Simulation summary

RbLiSnAs₂ (C2/m) / HSE / calculated band gap: 0.61 eV
VFeCoAu (Pmmm) / PBEsol+SOC (remark: doubtful) / density of states within about 0.2 eV of the Fermi level: 0.795 states/eV per atom / largest spin moment on one atom: 1.764 μB / largest orbital moment on one atom, in size: 0.031 μB
Bi2O2(C4O4) (C2/m) / HSE / electronic permittivity: 4.19 / refractive index: 2.05 / birefringence: 0.319 / reflectance below the gap: 0.118 / electronic polarisability: 20.0 Å³ per formula unit
GeTe (Cmcm) / r²SCAN+rVV10 / field gradient Vzz (Ge): -5.50 ×10²¹ V/m² / field gradient's asymmetry (Ge): 0.00 / quadrupole coupling size (Ge): 26.0 MHz / highest NQR line (Ge): 4.34 MHz / field gradient Vzz (Te): 0.88 ×10²¹ V/m² / field gradient's asymmetry (Te): 0.80